Computed values

YMnPt (space group Pnma) | r²SCAN | density: 9.28 g/cm³ | energy above the convex hull of competing phases: -6 meV/atom | cohesive energy of the solid: 5.25 eV/atom | D(E_F): 0.77 per eV per atom
BaIn₄ (space group I4/mmm) | r²SCAN | density: 6.54 g/cm³ | energy above the convex hull of competing phases: -54 meV/atom | cohesive energy of the solid: 2.84 eV/atom | D(E_F): 0.19 per eV per atom
MgCu₃Au₆ (space group P4/mmm) | r²SCAN | density: 14.87 g/cm³ | energy above the convex hull of competing phases: 5 meV/atom | cohesive energy of the solid: 3.58 eV/atom | D(E_F): 0.29 per eV per atom
fluorite-type SnO2 (space group Fm-3m) | GGA-PBE | density: 7.36 g/cm³ | cohesive energy of the solid: 4.50 eV/atom | D(E_F): 0.01 per eV per atom [experiment: SnO2 (tetragonal, P42/mnm): density = 7 g/cm³, cohesive energy = 4.7372 eV per atom (0 K)]
B2 YAu | r²SCAN | density: 10.30 g/cm³ | energy above the convex hull of competing phases: 41 meV/atom | cohesive energy of the solid: 4.69 eV/atom | D(E_F): 0.51 per eV per atom
ordered Na₀.₅Li₀.₅TaO₃ (space group Immm) | r²SCAN | density: 7.26 g/cm³ | energy above the convex hull of competing phases: 21 meV/atom | cohesive energy of the solid: 6.46 eV/atom
Cs₂Li₂CrSe₄ (space group Ibam) | r2SCAN+rVV10 | density: 4.24 g/cm³ | energy above the convex hull of competing phases: 16 meV/atom | cohesive energy of the solid: 3.36 eV/atom
PdUO4 (space group I4/mmm), no spin | r2SCAN+rVV10 | density: 8.71 g/cm³ | cohesive energy of the solid: 5.86 eV/atom | D(E_F): 0.223 per eV per atom
ThTaN3 (space group Pm-3m) | r²SCAN | density: 11.42 g/cm³ | energy above the convex hull of competing phases: 227 meV/atom | cohesive energy of the solid: 7.14 eV/atom
γ-vanadium dihydride | GGA-PBEsol | density: 4.87 g/cm³ | D(E_F): 0.43 per eV per atom [experiment: density = 4.51 g/cm³]
KBaCa₂Sb₂F (space group P4/nmm) | r²SCAN | density: 3.69 g/cm³ | energy above the convex hull of competing phases: 73 meV/atom | cohesive energy of the solid: 3.60 eV/atom
triuranium disilicide (U₃Si₂) (space group Pbam) | GGA-PBE | density: 13.27 g/cm³ | energy above the convex hull of competing phases: 106 meV/atom | cohesive energy of the solid: 5.80 eV/atom | D(E_F): 2.39 per eV per atom [experiment: U3Si2 (tetragonal, P4/mbm): density = 12.2 g/cm³ (X-ray density)]
LiBaMn₃N₃ (space group P4/nmm) | r²SCAN | density: 5.65 g/cm³ | energy above the convex hull of competing phases: 28 meV/atom | cohesive energy of the solid: 4.08 eV/atom
TbH₄ (space group I4/mmm) | r²SCAN | density: 7.08 g/cm³ | energy above the convex hull of competing phases: 381 meV/atom | D(E_F): 0.18 per eV per atom
DyRhSi (space group Pnma) | r²SCAN | density: 9.12 g/cm³ | energy above the convex hull of competing phases: -10 meV/atom | D(E_F): 0.43 per eV per atom
PrThAsTe (space group P4/mmm) | r2SCAN+rVV10 | density: 8.10 g/cm³ | D(E_F): 0.633 per eV per atom